In2Ga2Sb3As (space group P3m1), +1.5% biaxial strain in the (0001) plane by PET-MAD-S 1.6 (machine-learned potential) (remark: without LO-TO splitting) -> highest Γ-point phonon frequency 219 cm^-1
CrPt4Zn (space group P4/mmm) by PET-OMat-S (machine-learned potential) (remark: not the ground state; without LO-TO splitting) -> highest Γ-point phonon frequency 260 cm^-1
Al3As7Ga4 (space group #5), ordered C2 structure with 62% unlike-atom pairs by DFT-PBEsol (remark: without LO-TO splitting) -> highest Γ-point phonon frequency 355 cm^-1
Al2Ru (space group #139) by DFT-r2SCAN (remark: without LO-TO splitting) -> highest Γ-point phonon frequency 456 cm^-1
F4Pt (space group #43) by DFT-PBEsol (remark: without LO-TO splitting) -> highest Γ-point phonon frequency 663 cm^-1
BiCa4ClS2 (space group #139) by PET-OMAD-S (machine-learned potential) (remark: without LO-TO splitting) -> highest Γ-point phonon frequency 255 cm^-1
Cu3Si (space group #139) by DFT-r2SCAN (remark: without LO-TO splitting) -> highest Γ-point phonon frequency 282 cm^-1
MgZr(PO4)2·4H2O (space group #2) by DFT-r2SCAN (remark: without LO-TO splitting) -> highest Γ-point phonon frequency 3773 cm^-1